| Crystal | Symmetry | Case | Functional | Result |
|---|---|---|---|---|
| MgCrF6 | R-3 | at 300 K | r²SCAN+U | lattice thermal conductivity 6.5 W/(m K); isotopically pure lattice thermal conductivity 6.5 W/(m K); lattice thermal conductivity in 100 nm grains 5.2 W/(m K); lattice thermal diffusivity 2.3 mm²/s; isochoric heat capacity 2.77 MJ/(m³ K); heat capacity weighted anharmonic linewidth percent of frequency 2.5 |
| FePSe | P21/c, #14 | at 600 K | r²SCAN | lattice thermal conductivity (a) 14 W/(m K); lattice thermal conductivity (b) 15 W/(m K); lattice thermal conductivity (c) 16 W/(m K) |